{"compound": "In4Zn3MgBa2", "space_group": "P-4m2", "method": "r2SCAN", "400–700 nm absorption cross section per volume of a sphere in water in the small-particle limit [μm²/μm³]": 16, "700–1350 nm absorption cross section per volume of a sphere in water in the small-particle limit [μm²/μm³]": 7.1}
{"compound": "Cd3Cu2P10", "space_group": "R3m", "method": "HSE06", "calculated band gap [eV]": 1.49}